Simulation summary

MACE-MPA-0 (machine-learned potential) run on monoclinic Y6CSb2S3 in C2/m finished: formation energy from the elements = -1.42 eV atom⁻¹
PET-OMAD-S (machine-learned potential) run on monoclinic Ba3Au4In2 in C2/m finished: modulus of rigidity (Hill average) = 15.11 GPa, Hill Young's modulus EH = 40.88 GPa, isotropic Poisson ratio (VRH) = 0.353, longitudinal wave speed cL in a polycrystal = 2.666 km s⁻¹, polycrystalline transverse sound velocity = 1.270 km s⁻¹, Debye temperature (elastic) = 139.8 K
DFT (PBEsol) run on Co5Ga in Cmmm, spins ferromagnetic finished: atomic volume = 10.8 Å³/atom
r²SCAN+rVV10 run on film of PtCoO2(01-12) (R-3m) on BN(110) (F-43m) (remark: this method failed a lab check: work of separation) finished: work of separation = 0.95 J/m^2
r2SCAN meta-GGA run on Sr2Ag5Ga5 in Pmmm finished: net spin moment = 0.00 μB per atom
PBEsol+DMFT run on monoclinic TiNbSi4 in C2/m finished: calculated band gap Eg = 0.00 eV
r²SCAN+rVV10 with HSE06 band edges run on orthorhombic K3NbSe4 in Pnma, hafnium on the niobium site (HfNb), in the growth that favours it most (remark: further charges may be stable) finished: formation energy E_f of the defect with charge +1 for a Fermi level at the top of the valence band = 1.26 eV, formation energy E_f of the defect with charge 0 for a Fermi level at the top of the valence band = 0.74 eV, formation energy E_f of the defect with charge -1 for a Fermi level at the top of the valence band = 1.57 eV
HSE06 hybrid DFT run on trigonal Ra3Si6O9N4 in P3 finished: calculated band gap Eg = 5.67 eV
r2SCAN meta-GGA run on orthorhombic W2Be3Si in Cmcm finished: formation energy from the elements = -0.28 eV atom⁻¹
r2SCAN meta-GGA run on orthorhombic Cu14ZnGe in Amm2 finished: g(EF) = 0.32 per eV per atom
r2SCAN meta-GGA run on cubic TaRhGe in F-43m finished: high-frequency dielectric constant ε∞ = 17.6, phonon contribution to the static permittivity = 7.43, index of refraction (n) = 4.19, birefringence = 0.000, sub-bandgap reflectance = 0.378, electronic contribution to the polarizability = 10.6 Å³ per formula unit
r2SCAN meta-GGA run on tetragonal ScCoGa5 in P4/mmm finished: NN Co–Ga separation = 2.42 angstrom, shortest Ga–Ga bond length = 2.57 angstrom, NN Sc–Ga separation = 2.86 angstrom